Task: estimate the r2SCAN result for tungsten aluminum boride (space group Cmcm, No. 63).
Answer: a-axis resistivity at 300 K 12 uOhm cm, ρ (I ∥ b) at 300 K 57 uOhm cm and c-axis resistivity at 300 K 20 uOhm cm

Task: estimate the r2SCAN result for SrAuSi3 (space group I4mm).
Answer: a-axis resistivity at 300 K 17 uOhm cm and c-axis resistivity at 300 K 78 uOhm cm

Q: What does r2SCAN give for TiPdPtAu (space group I-4m2)?
A: The a-axis resistivity at 300 K is 13 uOhm cm and the c-axis resistivity at 300 K is 7.4 uOhm cm.

Task: estimate the r2SCAN result for SmRu2B2 (space group Fddd, No. 70).
Answer: a-axis resistivity at 300 K 120 uOhm cm, ρ (I ∥ b) at 300 K 40 uOhm cm and c-axis resistivity at 300 K 44 uOhm cm